First-principles data

Crystal	Symmetry	System	Functional	Remark	Result
CrFe<sub>4</sub>Pt<sub>18</sub>V	I4/mmm	-	r2SCAN meta-GGA	not the ground state	D(E) averaged from about 0.4 eV below to about 0.4 eV above E<sub>F</sub> 0.807 states/eV per atom; spin polarization near the Fermi level -1.45 %; maximum atom-resolved spin moment 3.616 μ_B
CoNi<sub>16</sub>Ru	C2/m	-	r2SCAN meta-GGA	-	D(E) averaged from about 0.4 eV below to about 0.4 eV above E<sub>F</sub> 1.050 states/eV per atom; spin polarization near the Fermi level -67.09 %; maximum atom-resolved spin moment 2.062 μ_B
Al<sub>3</sub>AuSc<sub>2</sub>	R-3m	neutral aluminum-on-scandium antisite defect, 24-atom cell	DFT (PBEsol)	-	D(E) averaged from about 0.4 eV below to about 0.4 eV above E<sub>F</sub> 0.647 states/eV per atom
La6Sn3Se2	I4/mmm	-	TASK	-	D(E) averaged from about 0.4 eV below to about 0.4 eV above E<sub>F</sub> 0.409 states/eV per atom
Ir<sub>3</sub>V	Pm-3m	-	LDA (VWN)	-	D(E) averaged from about 0.4 eV below to about 0.4 eV above E<sub>F</sub> 0.671 states/eV per atom
Al<sub>4</sub>CoCu	P3m1	-	DFT-LDA	-	D(E) averaged from about 0.4 eV below to about 0.4 eV above E<sub>F</sub> 0.518 states/eV per atom; spin polarization near the Fermi level -10.80 %; maximum atom-resolved spin moment 0.467 μ_B
AlCr<sub>8</sub>Zr<sub>3</sub>	P3m1	neutral zirconium-site vacancy (next to 12 Cr and 4 Zr), 36-atom cell	DFT (PBEsol)	-	D(E) averaged from about 0.4 eV below to about 0.4 eV above E<sub>F</sub> 1.120 states/eV per atom
P<sub>2</sub>Se<sub>4</sub>Zr<sub>5</sub>	C2/m	neutral phosphorus-on-selenium antisite defect (6-fold site), 33-atom cell	MS-B86bl	-	D(E) averaged from about 0.4 eV below to about 0.4 eV above E<sub>F</sub> 0.356 states/eV per atom
Al<sub>4</sub>Sc<sub>3</sub>Si<sub>4</sub>Y	Cm	-	r2SCAN meta-GGA	-	D(E) averaged from about 0.4 eV below to about 0.4 eV above E<sub>F</sub> 0.307 states/eV per atom
Sc6SbS4	P21/m	-	DFT (PBEsol)	-	D(E) averaged from about 0.4 eV below to about 0.4 eV above E<sub>F</sub> 0.598 states/eV per atom
As<sub>2</sub>Ba<sub>2</sub>MnO<sub>2</sub>Zn<sub>2</sub>	I4/mmm	no spin	DFT (PBEsol)	-	D(E) averaged from about 0.4 eV below to about 0.4 eV above E<sub>F</sub> 0.588 states/eV per atom; energy relative to the FM-initialized state 1296 meV per Mn atom
Ba5Ga5Al	P-6m2	-	r2SCAN meta-GGA	-	D(E) averaged from about 0.4 eV below to about 0.4 eV above E<sub>F</sub> 0.550 states/eV per atom